Rb₃Ca₂BiO₆ [C2/m, monoclinic] by r2SCAN meta-GGA => convex hull distance ΔE_hull 0.0 meV per atom, crystal binding energy relative to isolated atoms 4.16 eV atom⁻¹, theoretical density 5.26 g/cm3, E_form (SOC) -1.975 eV atom⁻¹
CuCrO₄ [Cmcm, orthorhombic] by r²SCAN+U => theoretical density 4.23 g/cm3, ΔE vs. competing phases -36 meV per atom
K₂Zn₄Mn₂Si₄O₁₅ [Imm2, orthorhombic] by r²SCAN+U and HSE06 (remark: signs depend on the cell's orientation) => piezoelectric constant d15 0.2 pC/N, piezoelectric constant d24 1.0 pC/N, piezoelectric constant d31 1.3 pC/N, piezoelectric constant d32 0.4 pC/N, piezoelectric constant d33 -0.8 pC/N
Ti₃C₂N [P-3m1, trigonal], +0.8% axial strain in the [1-100] direction by DFT-LDA => density of states within about 0.2 eV of the Fermi energy 0.239 states/eV per atom
YCuSnS3 [Pnma] by r2SCAN meta-GGA => Vzz(Y) 5.29 ×10²¹ V/m², electric field gradient asymmetry η at the yttrium nucleus 0.30, Vzz(Cu) -2.02 ×10²¹ V/m², electric field gradient asymmetry η at the copper nucleus 0.45, modulus of the copper nuclear quadrupole coupling e²Qq/h 10.8 MHz, highest nuclear quadrupole resonance frequency of copper 5.56 MHz
AgSc₄AlSe₈ [P-42m, tetragonal], +2.4% axial strain in the [100] direction by HSE06 hybrid DFT => c lattice constant 11.34 angstrom, theoretical density 3.796 g/cm3, mean distance to the closest neighbouring atom 2.491 angstrom, shortest Ag–X distance (X in the first shell) 2.677 angstrom, first-shell Ag bond distance (max.) 2.677 angstrom, average Poisson strain -0.972 %
Rh4Zn2AlSn [P4/mmm] by r2SCAN meta-GGA => E_f -0.70 eV atom⁻¹
Y₄Ga₂Al [R-3m, rhombohedral] by HSE06 hybrid DFT => lowest optical phonon frequency at Γ (imaginary shown as negative) 79.89 1/cm